Simulation summary

| compound | symmetry | functional | result |
|---|---|---|---|
| Sr2Rh3Ir2B4 | Fmmm | r2SCAN meta-GGA | principal component of the electric field gradient at the strontium site 9.19 ×10²¹ V/m²; (V_xx − V_yy)/V_zz at the Sr site 0.97; modulus of the strontium nuclear quadrupole coupling e²Qq/h 67.8 MHz; maximum strontium nuclear quadrupole resonance (NQR) frequency 10.4 MHz; principal component of the electric field gradient at the boron site 0.89 ×10²¹ V/m²; (V_xx − V_yy)/V_zz at the B site 0.55 |
| orthorhombic KCeF4 | Pnma | r2SCAN+U | principal component of the electric field gradient at the potassium site 1.45 ×10²¹ V/m²; (V_xx − V_yy)/V_zz at the K site 0.75; modulus of the potassium nuclear quadrupole coupling e²Qq/h 2.12 MHz; maximum potassium nuclear quadrupole resonance (NQR) frequency 1.16 MHz |
| triclinic Li2Mg2MnFe(PO4)4 | P1 | r2SCAN+U | principal component of the electric field gradient at the manganese site 5.40 ×10²¹ V/m²; (V_xx − V_yy)/V_zz at the Mn site 0.19; modulus of the manganese nuclear quadrupole coupling e²Qq/h 43.1 MHz; maximum manganese nuclear quadrupole resonance (NQR) frequency 12.8 MHz; principal component of the electric field gradient at the iron site 5.99 ×10²¹ V/m²; (V_xx − V_yy)/V_zz at the Fe site 0.17 |
| monoclinic C15H10KNO5 | P21 | r2SCAN+rVV10 | principal component of the electric field gradient at the potassium site -2.76 ×10²¹ V/m²; (V_xx − V_yy)/V_zz at the K site 0.53; modulus of the potassium nuclear quadrupole coupling e²Qq/h 4.02 MHz; maximum potassium nuclear quadrupole resonance (NQR) frequency 2.10 MHz; principal component of the electric field gradient at the nitrogen site -6.68 ×10²¹ V/m²; (V_xx − V_yy)/V_zz at the N site 0.04 |
| orthorhombic Ba3Sr4Ag4 | Immm | r2SCAN meta-GGA | principal component of the electric field gradient at the strontium site 1.81 ×10²¹ V/m²; (V_xx − V_yy)/V_zz at the Sr site 0.43; modulus of the strontium nuclear quadrupole coupling e²Qq/h 13.3 MHz; maximum strontium nuclear quadrupole resonance (NQR) frequency 2.19 MHz |
| tetragonal CaCo2Si2 | I4/mmm | r2SCAN meta-GGA | principal component of the electric field gradient at the calcium site -1.68 ×10²¹ V/m²; (V_xx − V_yy)/V_zz at the Ca site 0.00; modulus of the calcium nuclear quadrupole coupling e²Qq/h 1.66 MHz; maximum calcium nuclear quadrupole resonance (NQR) frequency 0.355 MHz; principal component of the electric field gradient at the cobalt site -3.05 ×10²¹ V/m²; (V_xx − V_yy)/V_zz at the Co site 0.00 |
| tetragonal MgZrRh2 | P4/mmm | r2SCAN meta-GGA | principal component of the electric field gradient at the magnesium site 0.01 ×10²¹ V/m²; principal component of the electric field gradient at the zirconium site 2.78 ×10²¹ V/m²; (V_xx − V_yy)/V_zz at the Zr site 0.00; modulus of the zirconium nuclear quadrupole coupling e²Qq/h 11.8 MHz; maximum zirconium nuclear quadrupole resonance (NQR) frequency 3.55 MHz; principal component of the electric field gradient at the rhodium site -5.68 ×10²¹ V/m² |
| TaCu5Au4 | P4/mmm | r2SCAN meta-GGA | principal component of the electric field gradient at the tantalum site 9.11 ×10²¹ V/m²; (V_xx − V_yy)/V_zz at the Ta site 0.00; modulus of the tantalum nuclear quadrupole coupling e²Qq/h 698 MHz; maximum tantalum nuclear quadrupole resonance (NQR) frequency 150 MHz |
| CaGa2I8 | C2/m | r2SCAN+rVV10 | principal component of the electric field gradient at the calcium site -0.45 ×10²¹ V/m²; (V_xx − V_yy)/V_zz at the Ca site 0.17; modulus of the calcium nuclear quadrupole coupling e²Qq/h 0.447 MHz; maximum calcium nuclear quadrupole resonance (NQR) frequency 0.096 MHz; principal component of the electric field gradient at the gallium site -2.79 ×10²¹ V/m²; (V_xx − V_yy)/V_zz at the Ga site 0.03 |
| monoclinic BiHg4Se2Cl5 | P21/c | r2SCAN+rVV10 | principal component of the electric field gradient at the bismuth site 15.2 ×10²¹ V/m²; (V_xx − V_yy)/V_zz at the Bi site 0.24; modulus of the bismuth nuclear quadrupole coupling e²Qq/h 155 MHz; maximum bismuth nuclear quadrupole resonance (NQR) frequency 25.8 MHz |
| rhombohedral Na3Cr4F12 | R-3 | r2SCAN+U | principal component of the electric field gradient at the sodium site 1.85 ×10²¹ V/m²; (V_xx − V_yy)/V_zz at the Na site 0.53; modulus of the sodium nuclear quadrupole coupling e²Qq/h 4.65 MHz; maximum sodium nuclear quadrupole resonance (NQR) frequency 2.43 MHz |
| tetragonal ordered Rb0.5Na0.5SH | I4/m | r2SCAN meta-GGA | principal component of the electric field gradient at the rubidium site 1.28 ×10²¹ V/m²; (V_xx − V_yy)/V_zz at the Rb site 0.00; modulus of the rubidium nuclear quadrupole coupling e²Qq/h 4.14 MHz; maximum rubidium nuclear quadrupole resonance (NQR) frequency 2.07 MHz; principal component of the electric field gradient at the sodium site -0.60 ×10²¹ V/m²; (V_xx − V_yy)/V_zz at the Na site 0.00 |
| Ba3TiTa4O15 | Pc | r2SCAN meta-GGA | principal component of the electric field gradient at the titanium site 3.99 ×10²¹ V/m²; (V_xx − V_yy)/V_zz at the Ti site 0.24; modulus of the titanium nuclear quadrupole coupling e²Qq/h 23.8 MHz; maximum titanium nuclear quadrupole resonance (NQR) frequency 5.07 MHz |
| tetragonal CaW2Al4 | I4/mmm | r2SCAN meta-GGA | principal component of the electric field gradient at the aluminum site -3.23 ×10²¹ V/m²; (V_xx − V_yy)/V_zz at the Al site 0.49; modulus of the aluminum nuclear quadrupole coupling e²Qq/h 11.4 MHz; maximum aluminum nuclear quadrupole resonance (NQR) frequency 3.29 MHz |
| PrTe2Se | Cmcm | r2SCAN+rVV10 | principal component of the electric field gradient at the selenium site -7.14 ×10²¹ V/m²; (V_xx − V_yy)/V_zz at the Se site 0.03 |
| tetragonal Ag2BeGeO4 | I-4 | r2SCAN meta-GGA | principal component of the electric field gradient at the beryllium site 0.012 ×10²¹ V/m²; (V_xx − V_yy)/V_zz at the Be site 0.00; modulus of the beryllium nuclear quadrupole coupling e²Qq/h 0.016 MHz; maximum beryllium nuclear quadrupole resonance (NQR) frequency 0.008 MHz; principal component of the electric field gradient at the germanium site 0.00 ×10²¹ V/m²; principal component of the electric field gradient at the oxygen site 7.69 ×10²¹ V/m² |